Computed values

1. Nb2CAs MAX phase (P63/mmc): r2SCAN+rVV10 total magnetic moment 0.00 μB/formula unit
2. PaSiAs (I4/mmm): r2SCAN+rVV10 net magnetic moment 0.00 μB per formula unit